Simulation summary

| Compound | Space group | Case | Method | Result |
|---|---|---|---|---|
| defect chalcopyrite ZnIn₂Se₄ | - | - | PET-OMAD-S (machine-learned potential) | polycrystalline shear modulus in the Voigt-Reuss-Hill approximation 17.89 GPa; aggregate Young's modulus Y (VRH) 45.46 GPa; C11 46.31 GPa; C12 27.44 GPa; C13 25.35 GPa; C33 48.12 GPa |
| NaInO2 | R-3m | +2.4% biaxial strain in the (0001) plane | GGA-PBEsol | polycrystalline shear modulus in the Voigt-Reuss-Hill approximation 53.72 GPa; aggregate Young's modulus Y (VRH) 133.2 GPa; C11 194.8 GPa; C12 61.82 GPa; C13 37.96 GPa |